Simulation summary

Y3Co2Ga (space group P4/mmm), -0.75% biaxial strain in the (001) plane; DFT-HSE06; lowest optical phonon frequency at Γ (imaginary shown as negative) 85.64 1/cm
Li2Sr2ZrS5 (space group C2/m); DFT-r2SCAN; energy above the convex hull 25 meV/atom; cohesive energy 4.72 eV atom⁻¹; density 3.38 g/cm3
Ca2HgCl6 (space group C2/m); r²SCAN+rVV10; calculated direct gap E_g^dir 3.17 eV; calculated band gap with SOC 2.89 eV
P2/c Lu2WO6(100) on Pnma MoO3(100); r²SCAN+rVV10 with HSE06 band edges; valence band offset of Lu2WO6 with respect to MoO3 2.12 eV; conduction band offset of Lu2WO6 with respect to MoO3 3.66 eV
Sc4CSb2 (space group I4/mmm); r²SCAN+SOC; average DOS within approximately ±0.2 eV of the Fermi level 0.877 states/eV per atom
interstitial O at the NiGe(212)/Ge(001) interface, 1.55×10¹⁴/cm²; DFT-HSE06 (remark: another sort of site lies lower; the contact is strongly strained; an idealized interface; the same calculation in r2SCAN failed its lab check); E_seg (from bulk Ge) -0.70 eV; segregation energy E_seg from the NiGe interior -2.08 eV; impurity energy in bulk NiGe relative to bulk germanium 1.39 eV
Ba2MgCa (space group Imm2); optB88-vdW; calculated electronic band gap 0.0 eV
InAl3B2Sb6 (space group P3m1); DFT-PBEsol; calculated electronic band gap 0.0 eV